{"formula": "FeNbTe3", "sg": "P2_1/m, no. 11", "case": "calculated at 300 K", "xc": "r2SCAN+rVV10", "median free path (heat carriers) [nm]": 38, "median speed (heat carriers) [km/s]": 1.6, "median lifetime (heat carriers) [ps]": 21}
{"formula": "CrV2Te3Se", "sg": "Cm, no. 8", "xc": "r2SCAN meta-GGA", "elastic constant (C44) [GPa]": 45.0, "elastic constant (C55) [GPa]": 36.3, "elastic constant (C66) [GPa]": 35.7, "elastic constant (C15) [GPa]": -11.5, "elastic constant (C25) [GPa]": 9.5, "elastic constant (C35) [GPa]": 10.0}
{"formula": "Cs3V2Br9", "sg": "P63/mmc", "xc": "r2SCAN+U+rVV10", "isochoric specific heat at 298 K [J/(g K)]": 0.277}
{"formula": "I4/mcm CuAl2(110)/P-6m2 InSe(0001) interface", "xc": "r2SCAN+rVV10 with HSE06 band edges", "remark": "this method failed a lab check: a barrier's change between two metals on one substrate", "electron barrier [eV]": -0.229, "hole barrier [eV]": 1.33}
{"formula": "Mg2Rh3Zn (110)", "sg": "Cmmm, no. 65", "case": "half a layer of Rh termination above Mg, Rh and Zn", "xc": "r2SCAN meta-GGA", "outer atoms move out from slab middle (Rh) [Å]": -0.33}
{"formula": "Y2Mn3Si", "sg": "R-3m, no. 166", "case": "double counting: fixed, kelvin: 600", "xc": "r2SCAN+DMFT at 600 K with a fixed double counting", "magnetic ions' share of the states at the poorer edge of the gap by DMFT, taken as 0 if there is no gap or a wide band sets it [%]": 0.00}
{"formula": "P6_3/mmc Be(0001)/R-3m Bi2Te3(0001) junction, fit 2", "xc": "r2SCAN+rVV10", "remark": "this method failed a lab check: work of separation", "work of separation [J/m²]": 0.315}
{"formula": "I4/mmm In(101)/Fm-3m CaS(100) junction", "xc": "r2SCAN+rVV10", "remark": "this method failed a lab check: work of separation", "work of separation [J/m²]": 0.50}
{"formula": "In7SnO12", "sg": "R-3, no. 148", "xc": "r2SCAN meta-GGA", "density [g/cm³]": 6.93, "energy above competing phases [meV/atom]": 53}
{"formula": "Ti4HgGaN2", "sg": "P-6m2, no. 187", "xc": "r2SCAN meta-GGA", "absorption of a small sphere in water (400 to 700 nm) [μm²/μm³]": 16, "absorption of a small sphere in water (700 to 1350 nm) [μm²/μm³]": 4.6}
{"formula": "Sr2GaGeN", "sg": "P2_1/m, no. 11", "case": "Ga-site Si (Si_Ga)", "xc": "r2SCAN with HSE06 band edges", "transition level above valence band (+1/0) [eV]": 0.47, "transition level below conduction band (+1/0) [eV]": 0.02}
{"formula": "Ba2CaTeO6", "sg": "Fm-3m", "xc": "r2SCAN meta-GGA", "strongest Raman line [cm-1]": 745, "strongest Raman line percent of area": 53, "strongest Raman line efficiency [×10⁻⁹ per cm per sr]": 140, "total Raman efficiency [×10⁻⁹ per cm per sr]": 270, "mean electronic permittivity": 3.68}
{"formula": "ε-bismuth sesquioxide", "case": "Bi-site Eu (Eu_Bi)", "xc": "r2SCAN with HSE06 band edges", "unpaired electrons (charge 0)": 6, "unpaired electrons (charge -1)": 7}
{"formula": "Ti2Mo2Se5Te3", "sg": "P3m1, no. 156", "case": "(0001) plane strained biaxially by +2%", "xc": "rVV10", "lowest optical phonon at the zone centre (negative if imaginary) [cm⁻¹]": 11.95}
{"formula": "NbRh2Hg", "sg": "I4/mmm", "case": "-1% biaxial strain in the (001) plane", "xc": "r2SCAN meta-GGA", "volume [Å³/atom]": 16}
{"formula": "Mo0.5W0.5Te2 on InSe", "xc": "r2SCAN+rVV10 with HSE06 band edges", "remark": "this method failed a lab check: barrier for holes", "hole barrier from the lower sheet into the upper [eV]": -1.49}
{"formula": "Ta2Mn3Sn", "sg": "P63/mmc", "xc": "r2SCAN meta-GGA", "resistivity times mean free path along worst axis [×10⁻¹⁶ Ω m²]": 39.7}
{"formula": "TaRuCoZn", "sg": "F-43m, no. 216", "xc": "HSE06 hybrid DFT", "remark": "without LO-TO splitting", "highest zone-center phonon [cm-1]": 256}
{"formula": "Sc4PdNi3", "sg": "R-3m, no. 166", "case": "(0001) plane strained biaxially by -2%", "xc": "DFT (PBEsol)", "volume [Å³/atom]": 15}
{"formula": "glassy Si0.4N0.4O0.2", "case": "Si-site Mo (Mo_Si), site-averaged", "xc": "HSE06 hybrid DFT", "remark": "this method missed its lab check in oxides; a learned potential made the glass", "vertical level above valence band (charge 0 to -1) [eV]": 4.29, "vertical level below conduction band (charge 0 to -1) [eV]": 0.40, "vertical level above valence band (charge -1 to 0) [eV]": 2.16, "vertical level below conduction band (charge -1 to 0) [eV]": 2.52}
{"formula": "HfTaNb2", "sg": "Fm-3m, no. 225", "xc": "r2SCAN meta-GGA", "wavelength (dip in reflectance) [nm]": 510, "reflectance (dip in reflectance) [%]": 36}
{"formula": "quartz (silicon(IV) oxide)", "sg": "P3_221, no. 154", "case": "Si-site Hf neighboring O-site S (Hf_Si–S_O)", "xc": "HSE06 hybrid DFT", "remark": "Hf_Si–S_O(+3) may not be converged; S_O(+2) may not be converged; the host may rearrange around S_O(+2)", "binding energy (positive if they attract) (Hf_Si(0) + S_O(+2) + h⁺ → Hf_Si–S_O(+3)) [eV]": 2.54}
{"formula": "CaRuRh2Ga4", "sg": "R-3m, no. 166", "xc": "r2SCAN meta-GGA", "reflectance (450 nm) [%]": 44, "reflectance (550 nm) [%]": 54, "reflectance (633 nm) [%]": 50, "reflectance (650 nm) [%]": 51}
{"formula": "Cu2PtSi", "sg": "Cmcm, no. 63", "xc": "r2SCAN meta-GGA", "formation energy [eV/atom]": -0.3}
{"formula": "Li2AgLaCl6", "sg": "R3, no. 146", "xc": "r2SCAN meta-GGA", "energy above hull [meV/atom]": 59, "cohesive energy [eV/atom]": 3.79, "density [g/cm³]": 3.34}
{"formula": "AgRhS2", "sg": "P2_1/m, no. 11", "case": "electrons", "xc": "r2SCAN + spin-orbit coupling", "remark": "The undoped crystal's own electrons and holes change the coefficient by 10 μV/K or more up to 10¹⁸ per cm³ at 900 K, and the second set's often at heavier doping and lower temperature too. Those values hang on the gap, and on giving electrons and holes the same relaxation time. r2SCAN usually makes a gap too narrow. HSE06 gives these bands a gap of 1.62 eV", "Seebeck coefficient at 300 K (doping 1e+18 per cm³) [μV/K]": -503, "Seebeck coefficient at 300 K (doping 1e+19 per cm³) [μV/K]": -308, "Seebeck coefficient at 300 K (doping 1e+20 per cm³) [μV/K]": -133, "Seebeck coefficient at 300 K (doping 1e+21 per cm³) [μV/K]": -34}
{"formula": "Hg2ZnS3", "sg": "Cmc2_1, no. 36", "case": "calculated at 300 K", "xc": "r2SCAN meta-GGA", "lattice thermal conductivity [W/(m K)]": 0.76, "isotopically pure lattice thermal conductivity [W/(m K)]": 0.76, "lattice thermal conductivity in 100 nm grains [W/(m K)]": 0.55, "lattice thermal diffusivity [mm²/s]": 0.47, "isochoric heat capacity [MJ/(m³ K)]": 1.63, "heat capacity weighted anharmonic linewidth percent of frequency": 4.7}
{"formula": "type-II clathrate germanium", "case": "substitutional Sb atom (Sb_Ge), 32e site at (0.22, 0.22, 0.22), most favorable growth conditions for the defect", "xc": "r2SCAN with HSE06 band edges", "remark": "further charges may be stable", "formation energy with Fermi level in mid gap [eV]": 0.07}
{"formula": "C7H16N6O3", "sg": "P-1", "xc": "r2SCAN+rVV10 shifted to the HSE06 gap", "onset of direct absorption at 1 per μm [eV]": 4.04, "computed onset above band gap [eV]": 0.01, "onset of direct absorption at 10 per μm [eV]": 4.26, "direct absorption at 589 nm [per μm]": 0.00, "efficiency of an ideal solar cell 0.5 μm thick by direct absorption [%]": 0.0}
{"formula": "ZnInAlSe4", "sg": "I-4, no. 82", "xc": "r2SCAN+rVV10 shifted to the HSE06 gap", "refractive index at 589 nm (across c)": 2.70, "refractive index at 589 nm (along c)": 2.68}
{"formula": "I4_122 CdAs2(100)/R-3c TeO3(01-12) junction", "xc": "r2SCAN+rVV10", "work of separation [J/m²]": 2.20, "shortest distance across [Å]": 1.77, "interface dipole [eV]": -4.11}
{"formula": "Sc2HfRh3", "sg": "P4/mmm", "xc": "r2SCAN meta-GGA", "unscreened plasma energy of free electrons [eV]": 5.10, "lowest plasmon [eV]": 11.74, "plasmonic quality −ε1/ε2 at 633 nm": 0.34, "sunlight absorbed by an opaque piece [%]": 44, "daylight through a 10 nm film [%]": 46, "width of hyperbolic range [eV]": 0.00}